- MgGeZnSe₃ (P3m1): PBEsol unit-cell volume (6 atoms) 120.7 Å³
- CSi9 (I-4): PET-OMAD-S (machine-learned potential) unit-cell volume 350.5 Å³, number of atoms in the cell 20, volume per atom 17.53 Å³
- Sr₂IrH₅ (I4mm): r2SCAN unit-cell volume (Z = 2) 222.2 Å³, volume per atom 13.89 Å³
- Pb₂I₃Br (P3̄m1): LDA unit-cell volume (6 atoms) 194.6 Å³, volume per atom 32.44 Å³
- Ca2Lu2O5 (C2/m): r2SCAN unit-cell volume (Z = 4) 484.9 Å³, volume per atom 13.47 Å³
- Ba₄La₂Cu₆O₁₃ (Fmmm): r2SCAN unit-cell volume (100 atoms) 1462 Å³, volume per atom 14.62 Å³
- SnC (R3m): r2SCAN unit-cell volume (hexagonal axes) 2699 Å³, number of formula units Z 84
- CuMgAuO2 (Cccm): r2SCAN unit-cell volume (Z = 4) 355.2 Å³, volume per atom 17.76 Å³
- alpha-Li₂O: HSEsol unit-cell volume (Z = 4) 93.24 Å³, volume per atom 7.770 Å³
- MnP-type RhGe: PBE+D3 unit-cell volume 119.3 Å³, number of atoms in the cell 8, volume per atom 14.91 Å³
- NbVSe₅ (Pmn2₁): r2SCAN unit-cell volume (14 atoms) 383.4 Å³
- WMoRh2 (Pmm2): MACE-MPA-0 (machine-learned potential) unit-cell volume 59.34 Å³, number of formula units Z 1
- Ag2ZnSiS2Te2 (C2): PET-MAD-S 1.6 (machine-learned potential) unit-cell volume (Z = 2) 396.3 Å³, volume per atom 24.77 Å³
- HfVO₄ (P4̄m2): SevenNet-l3i5 (machine-learned potential) unit-cell volume 64.13 Å³, number of formula units Z 1, volume per atom 10.69 Å³
- FeCo₂Ir₅ (Immm): r2SCAN unit-cell volume 213.0 Å³, number of atoms in the cell 16
- TiAs (P6₃/mmc): PBE unit-cell volume (Z = 4) 139.6 Å³, volume per atom 17.45 Å³